Calculated properties

With r²SCAN+U, we obtain for NaNiIrO4 (Imma, #74) a total magnetic moment per atom of 0.0 μ_B/atom.
Calculations on platinum (001) on a Hf-terminated strontium hafnate (010) (orthorhombic perovskite type) substrate with r²SCAN+rVV10 yield an equilibrium interfacial distance d0 of 2.13 Å.
Calculations on LiGdP2S6 (P-1, #2) with r²SCAN shifted to the HSE06 gap yield a threshold energy for direct absorption of 1 per micrometer of 3.36 eV, a theoretical energy difference ΔE (absorption onset minus band gap) of 0.10 eV, a threshold energy for direct absorption of 10 per micrometer of 4.13 eV, an optical absorption coefficient for vertical transitions at a wavelength of 589 nm of 0.00 per μm and a photovoltaic efficiency limit of a 0.5 μm film from direct optical transitions of 1.9 %.
With r2SCAN, we obtain for a V_Sr⁰ center in Ba3SrTi4O12 (I4mm, #107) (under strontium-rich conditions) a formation energy E_f of 9.6 eV.
Calculations on Ta5W4Zn (P4/mmm) with r2SCAN yield an elastic shear modulus of 72.6 GPa, an E of 197 GPa, a negative ratio of transverse to axial strain of 0.36, a ρ_calc of 17 g/cm³, an inverse volume compressibility of 234 GPa and a universal elastic anisotropy index of 0.05.
With r2SCAN, we obtain for Ta5Ru6Zn (Cmmm, #65) a N(EF) with SOC of 0.82 per eV per atom and a cohesive energy Ec including the spin-orbit interaction of 6.73 eV atom⁻¹.
Calculations on the H_i–In_Hf complex in baddeleyite-type HfO2 with r2SCAN yield a transition level (2-/0) above Ev of 3.55 eV.
With PBEsol+D3(BJ), we obtain for KAgF2 (P63/mmc, #194) (remark: doubtful: it includes the strain energy of another functional's geometry) an E_form of -1.8 eV atom⁻¹.
Calculations on HfRuGa5 (P4/mmm) with WC yield an average DOS within approximately ±0.2 eV of the Fermi level of 0.371 states/eV per atom.
Calculations on TiCu3P2 (P4/mmm, #123) with r²SCAN+rVV10 yield an E_form of -0.2 eV atom⁻¹.
With AM05, we obtain for La6FeCoC8 (P-1, #2) an average DOS within approximately ±0.4 eV of the Fermi level of 0.465 states/eV per atom.
With r2SCAN, we obtain for HgZrTeO6 (P-31c, #163) a hole effective mass in the ab plane of 1.4 m₀ and a hole eff. mass (c direction) of 1.1 m₀.
Calculations on TiRh4ZnCdAl (P4/mmm, #123) (1/1 superlattice) with PET-MAD-S 1.6 (machine-learned potential) yield a bulk modulus B0 of 175 GPa.
With r2SCAN, we obtain for YMo2N3 (P-62m) a ρ_calc of 7.29 g/cm³, a signed distance to the hull of all other phases (positive above) of 52 meV per atom, a cohesive energy of 5.96 eV atom⁻¹ and a total DOS at the Fermi energy of 0.14 per eV per atom.
With r²SCAN+rVV10, we obtain for Rb2KMg2Cl7 (I4/mmm, #139) a number of electrons in occupied 4p states per Rb atom of 6.0, a DOS-weighted average of E − E_VBM over occupied Rb 4p states of -8.58 eV, a number of electrons in occupied 3p states per K atom of 6.0, a DOS-weighted average of E − E_VBM over occupied K 3p states of -11.48 eV, a number of electrons in occupied 3p states per Cl atom of 5.8 and a DOS-weighted average of E − E_VBM over occupied Cl 3p states of -1.30 eV.
Calculations on GeAs2S6 (R3, #146) with r²SCAN+rVV10 yield an elastic shear modulus of 16 GPa and an E of 40 GPa.
With r2SCAN, we obtain for an In_Sn center in SnCo3Ge2 (P6/mmm, #191) (on 1 of 6 sublattice sites) an a-axis lattice constant of 5.132 Å, a lattice constant c of 3.766 Å, a doped-site bond distance d_avg, averaged over the 6 nearest neighbours of 2.595 Å and a ΔV_atom/V_atom of 0.087 %.
Calculations on CrSbTe (P213, #198) with r2SCAN yield a stiffness matrix element C11 of 137 GPa, a stiffness matrix element C12 of 29.1 GPa and a stiffness matrix element C44 of 41.2 GPa.
Calculations on the Y_Zr–Sr_Zr complex in baddeleyite (ZrO2) with r2SCAN (remark: the host may rearrange around Sr_Zr–Y_Zr(-1)) yield a metastable double acceptor level (2-/-) above Ev of 1.25 eV.
With r2SCAN, we obtain for Ag5Au (P-62m, #189) a bulk modulus B0 of 110 GPa.
With HSE12, we obtain for RuRhPtAl3 (Amm2, #38) a volume per atom of 13 Å^3/atom.
Calculations on HfIr3 on InAlAs2(001) with r²SCAN with HSE06 band edges (remark: this method failed its lab check) yield a Schottky barrier height for electrons of 0.75 eV and a Schottky barrier height for holes of 0.61 eV.
Calculations on K2Sc2Bi2Se (I4/mmm, #139) with r²SCAN+rVV10 yield a DOS at the Fermi level of 0.18 per eV per atom.
With r²SCAN+U, we obtain for cubic double perovskite Sr2MnWO6 a number of electrons in occupied 3d states per Mn atom of 5.2, a DOS-weighted average of E − E_VBM over occupied Mn 3d states of -2.23 eV, a number of electrons in occupied 5d states per W atom of 3.0, a DOS-weighted average of E − E_VBM over occupied W 5d states of -5.96 eV, a number of electrons in occupied 2p states per O atom of 5.1 and a DOS-weighted average of E − E_VBM over occupied O 2p states of -3.92 eV.
Calculations on iron monostannide (0001)/hexagonal gallium nitride (10-10) with r²SCAN+rVV10 (remark: this method failed a lab check: work of separation) yield a work of separation per unit area of 2.09 J/m2.
Calculations on Nb2Ir2SnGe (Pm) with r2SCAN yield an average net Bader charge per Nb atom of 1.45 e, an average net Bader charge per Ir atom of -1.65 e, an average net Bader charge per Sn atom of 0.35 e and an average net Bader charge per Ge atom of 0.05 e.
With r²SCAN + spin-orbit coupling, we obtain for Ag2CrO2(PO4) (C2/m, #12) an orbital magnetic moment of silver with spins along the b axis of 0.004 μB, an orbital magnetic moment of chromium with spins along the b axis of -0.016 μB, an orbital magnetic moment of silver with spins along [−0.16 0 1] of 0.004 μB and an orbital magnetic moment of chromium with spins along [−0.16 0 1] of -0.008 μB.
With r²SCAN+rVV10, we obtain for C7H8MnO7 (P3221, #154) an average net Bader charge per Mn atom of 1.59 e, an average net Bader charge per H atom of 0.49 e, an average net Bader charge per C atom of 0.47 e and an average net Bader charge per O atom of -1.26 e.
With r²SCAN+U, we obtain for NaCrPuO6 (C2/c, #15) an E_form of -2.3 eV atom⁻¹.
With r²SCAN+U+rVV10, we obtain for LiCoCl3 (P21/m, #11) a distance to the convex hull of 62 meV per atom and a ρ_calc of 2.56 g/cm³.
Calculations on HfTaMn (Imma) with r2SCAN yield a stiffness matrix element C11 of 249 GPa, a stiffness matrix element C12 of 77.0 GPa, a stiffness matrix element C13 of 60.6 GPa, a stiffness matrix element C22 of 253 GPa, a stiffness matrix element C23 of 114 GPa and a stiffness matrix element C33 of 181 GPa.
With r2SCAN, we obtain for SrCoRhP2 (I-4m2, #119) a stiffness matrix element C11 of 185 GPa, a stiffness matrix element C12 of 42.4 GPa, a stiffness matrix element C13 of 57.2 GPa, a stiffness matrix element C33 of 104 GPa, a stiffness matrix element C44 of 33.7 GPa and a stiffness matrix element C66 of 57.2 GPa.